{"compound": "Au2(SeO3)2(SeO4)", "space_group": "Cmc21", "system": "interstitial Cu, in equilibrium with the phases into which the crystal would decompose", "method": "r2SCAN+rVV10 with HSE06 band edges", "remark": "further charges may be stable", "formation energy with Fermi level at valence band top (charge +2) [eV]": -1.16, "formation energy with Fermi level at valence band top (charge +1) [eV]": -0.20}
{"compound": "garnet-type Ca3Zn3Te2O12", "system": "Zn_Ca defect, defect formation energy minimized over growth conditions", "method": "r2SCAN with HSE06 band edges", "formation energy with Fermi level at valence band top (charge +1) [eV]": 0.08, "formation energy with Fermi level at valence band top (charge 0) [eV]": 0.91}
{"compound": "Sr3Fe2O8", "space_group": "R-3m", "method": "r2SCAN+U", "calculated band gap [eV]": 0.4}
{"compound": "Rb4CuZn3F12", "space_group": "I4/mmm", "method": "DFT-r2SCAN", "distance to the next valence band of its spin [eV]": 0.57}
{"compound": "monoclinic Mo3ReS7Te", "space_group": "Pm", "system": "neutral v_S defect (site 6 of 7), vs. pure elements, 24 atoms/cell", "method": "rVV10", "formation energy [eV]": 3.0}
{"compound": "monoclinic Rb2WF7", "space_group": "C2/c", "method": "r2SCAN+U", "Curie Weiss temperature [K]": 0.12}
{"compound": "orthorhombic ZnSiN2", "system": "Cr_Zn defect", "method": "DFT-HSE06", "transition level above valence band (+2/+1) [eV]": 0.72, "transition level below conduction band (+2/+1) [eV]": 4.11, "transition level above valence band (+1/0) [eV]": 2.22, "transition level below conduction band (+1/0) [eV]": 2.61, "transition level above valence band (0/-1) [eV]": 4.00, "transition level below conduction band (0/-1) [eV]": 0.83}
{"compound": "rhombohedral ScIn3S6", "space_group": "R32", "system": "R32 ordering, 38% unlike pairs", "method": "DFT-r2SCAN", "energy relative to the R3 order [meV/atom]": -0.465}
{"compound": "C16H6F4N2O2", "space_group": "P21/c", "method": "optPBE-vdW", "mean electron effective mass [m_e]": 4.28}
{"compound": "Y2ScAlO6", "space_group": "C2/m", "method": "DFT-HSE06", "volume [Å³/atom]": 11}
{"compound": "triclinic InSeO3F", "space_group": "P-1", "system": "keeping the ScSeO3F lattice", "method": "MN15", "calculated band gap [eV]": 6.5}
{"compound": "tetragonal Ti5Ru4Pd", "space_group": "P4/mmm", "method": "DFT-r2SCAN", "field gradient Vzz (Pd) [×10²¹ V/m²]": -1.47, "field gradient's asymmetry (Pd)": 0.00, "quadrupole coupling size (Pd) [MHz]": 23.5, "highest NQR line (Pd) [MHz]": 7.06}
{"compound": "Ba4P3", "space_group": "Pbam", "system": "neutral P vacancy, site 4f at 0 0.5 0.1, P-rich", "method": "r2SCAN+rVV10", "unrelaxed formation energy [eV]": 2.64, "change of net moment [μB]": 1}
{"compound": "Co5Ni", "space_group": "P-62m", "method": "DFT-r2SCAN", "density [g/cm³]": 9.23, "energy above competing phases [meV/atom]": 23, "cohesive energy [eV/atom]": 4.71, "states at Fermi level [per eV per atom]": 0.84}
{"compound": "monoclinic K2U2O7", "space_group": "P2_1/c", "method": "r2SCAN shifted to the HSE06 gap", "refractive index at long wavelengths": 1.92, "electronic permittivity": 3.67, "refractive index at 589 nm": 1.97, "birefringence at long wavelengths": 0.072, "birefringence at 589 nm": 0.054, "Abbe number": 23}
{"compound": "Ti15NbO32", "space_group": "P-4m2", "method": "r2SCAN+U", "states at the Fermi level per eV per atom of its element (Ti 3d)": 0.27, "states at the Fermi level per eV per atom of its element (Nb 4d)": 0.29, "states at the Fermi level per eV per atom of its element (O 2p)": 0.008}